Calculations on BaPdSi₃ (space group I4mm, No. 107) with DFT-PBEsol yield an electronic density of states near the Fermi level (within about 0.2 eV) of 0.361 states/eV per atom, an orientationally averaged unscreened plasma frequency of 4.900 eV, an intraband plasma energy for polarisation parallel to the basal plane of 5.380 eV, an ω_p ∥ c of 3.763 eV, a ρ_0λ averaged over transport directions of 15.45 10⁻¹⁶ Ω m² and an ab-plane ρ × λ of 13.24 10⁻¹⁶ Ω m².
Calculations on LiSe₃ThTl (space group Cmcm, No. 63) with DFT-HSE06 yield a theoretical band gap E_g of 2.61 eV.
With r²SCAN with HSE06 band edges, we obtain for a Bi antisite on the Ti site (BiTi) in Bi₂O₇Ti₂ (space group C2/m, No. 12) (remark: further charges may be stable) a trap level E_t − E_v (-/+) of 0.97 eV and a trap depth E_c − E_t (-/+) of 2.89 eV.
With r²SCAN+U, we obtain for 2H-AgNiO2 (space group P63/mmc) a theoretical density of 7.18 g cm⁻³.
With r²SCAN+rVV10, we obtain for Ac₂Cs₃LaS₆ (space group C2/m, No. 12) a theoretical direct band gap with SOC of 2.87 eV.
Calculations on an I-for-Te substitution (ITe) in BeTe (space group F4̄3m, No. 216) (in the growth that favours it most) with r²SCAN with HSE06 band edges (remark: further charges may be stable) yield an energy of formation for net charge +1 with the electron chemical potential at the VBM of 0.02 eV.
With r²SCAN+rVV10, we obtain for C6H4N2O5 (space group P212121) a N 2p orbital occupancy per atom of 1.8 and a normalized first moment of the occupied N 2p projected density of states about the VBM of -7.70 eV.
With r²SCAN+rVV10, we obtain for Fr2RbScI6 (space group Fm-3m) a Sc–I nearest-neighbor distance of 2.87 Å, a Rb–I nearest-neighbor distance of 3.38 Å and a Fr–I nearest-neighbor distance of 4.42 Å.
Calculations on C₁₂H₁₀Br₂N₂Zn (space group P1̄, No. 2) with r²SCAN+rVV10 yield a VB1–VB2 splitting of 0.17 eV.
With DFT-HSE06, we obtain for Al₂Te₄Zn (space group P4̄2c, No. 112) a magnetic moment of 0.00 Bohr magnetons per atom.
Calculations on Au5Zn (space group P4/mmm) with DFT-r2SCAN yield a small-sphere absorption in water over the 400–700 nm range of 30 μm²/μm³ and a small-sphere absorption in water over the 700–1350 nm range of 0.94 μm²/μm³.
Calculations on amorphous zirconium aluminum oxide (Al/(Zr+Al) = 0.42) with r²SCAN with HSE06's shift (remark: a learned potential made the glass) yield a theoretical optical band gap E_g from the Tauc plot of 5.331 eV and a n(633 nm) of 2.020.
Calculations on FeK₂NaO₃ (space group Cmme, No. 67) with DFT-r2SCAN yield a site-averaged Fe spin moment (incl. induced contributions) of 4.75 Bohr magnetons.
With PET-OMat-S+D3(BJ) (machine-learned potential), we obtain for Ga2Al3Sb5 (space group I-4m2) a V/N of 29.0 Å³ per atom.
Calculations on interstitial Te in Mg2TeSe (space group Cm) (in the growth that favours it most) with r²SCAN+rVV10 with HSE06 band edges yield a formation energy ΔE_f with the Fermi level at the center of the bandgap of 2.07 eV.
Calculations on Ba₂Cr₇Ga₂O₂₂Sn₂Zn₂ (space group P3̄m1, No. 164) (at 300 K) with r²SCAN+U yield a median mean free path (MFP) of heat-conducting phonons of 49 nm, a median heat-carrier speed of 3.1 km s⁻¹ and a median τ of heat-carrying phonons of 13 ps.
With DFT-PBEsol, we obtain for CuPd₃ (space group I4/mmm, No. 139) an e-ph resistivity at 300 K (I ∥ ab) of 11.79 μΩ·cm, a phonon-induced electrical resistivity in the c direction at 300 K of 22.61 μΩ·cm, an electron-phonon mass enhancement parameter λ of 0.346 and a 300 K electron mean free path of 9.932 nm.
With DFT-r2SCAN, we obtain for the (100) surface plane of Bi₂CuS₅Sn (space group Cmc2₁, No. 36) (Bi2CuS5Sn termination above Bi2CuS5Sn) a surface formation energy of 0.31 J m⁻².
Calculations on IrLa₂NiZn₄ (space group Amm2, No. 38) with DFT-r2SCAN yield a free-carrier plasma energy without interband screening of 3.85 eV, a lowest principal unscreened plasma frequency of 2.85 eV, a first (lowest) plasmon energy of 12.91 eV, a percentage of solar radiation absorbed by an opaque slab of 43 %, a luminous transmittance T_lum for a 10 nm thin film of 22 % and a width of the hyperbolic frequency range of 0.00 eV.
Calculations on AgIr₃Sc₄ (space group P4/mmm, No. 123) with DFT-r2SCAN yield an electronic density of states N(E_F) with SO coupling of 0.29 per eV per atom.
Calculations on olivine-type CaMnO₄Si (at 600 K) with r²SCAN+U yield a median mean free path (MFP) of heat-conducting phonons of 14 nm, a median heat-carrier speed of 3.4 km s⁻¹ and a median τ of heat-carrying phonons of 3.6 ps.
With DFT-HSE06, we obtain for Ge₂SiTi₃Zr₃ (space group P6̄2m, No. 189) a V/N of 17.8 Å³ per atom.
With r²SCAN+U, we obtain for KO₅PuV (space group C2/c, No. 15) a V–O nearest-neighbor distance of 1.71 Å, a Pu–O nearest-neighbor distance of 2.09 Å and a K–O nearest-neighbor distance of 2.61 Å.
Calculations on crystalline AuNi on top of amorphous ZrO₂, with 2 O/nm² at the interface with r²SCAN with HSE06 band edges (remark: a learned potential made the glass; doubtful) yield a Schottky barrier Φ_p of 2.802 eV.
Calculations on O₆SrTeTi (space group P312, No. 149) with DFT-r2SCAN yield a shear modulus μ of 47 GPa and a modulus of elasticity in tension of 123 GPa.
Calculations on AlGa₅Mg₆ (space group Immm, No. 71) with DFT-r2SCAN yield a Ga 4s partial density of states at the Fermi level per eV per Ga atom of 0.080, a Ga 4p partial density of states at the Fermi level per eV per Ga atom of 0.41 and an Al 3p partial density of states at the Fermi level per eV per Al atom of 0.37.
Calculations on BaCeN₂ (space group R3̄m, No. 166) with DFT-r2SCAN yield a V/N of 18.7 Å³ per atom.
With DFT-r2SCAN, we obtain for the (111) surface of NbSi (space group Cmcm) (ending in Si over Nb) an electron work function of 4.45 eV.
Calculations on a-AlON (44.4 at.% Al, 33.3 at.% O and 22.2 at.% N) with r²SCAN+rVV10 (remark: a learned potential made the glass; this method failed its lab check; its conductivities tend to be low) yield a 600 K thermal conductivity by the Allen-Feldman (AF) method of 1.94 W/(m·K).
Calculations on BaH₄Ti (space group R3̄m, No. 166) with DFT-HSE06 (remark: without LO-TO splitting) yield a highest Γ-point phonon frequency of 1580 1/cm.
With r²SCAN with HSE06 band edges, we obtain for a Li-for-Sr substitution (LiSr) in Ga₂O₄Sr (space group P2₁/c, No. 14) (site 4e at 0.22 0.61 0.23) (remark: further charges may be stable) a trap level E_t − E_v (-/0) of 1.59 eV and a trap depth E_c − E_t (-/0) of 2.94 eV.
With r²SCAN+rVV10, we obtain for Ag₂₄OsP₇Te₃₂ (space group P1, No. 1) a largest local moment of 0.33 Bohr magnetons, a spontaneous magnetization of 0.00 T and an E(lowest non-FM order) − E(FM) of -2 meV per magnetic atom.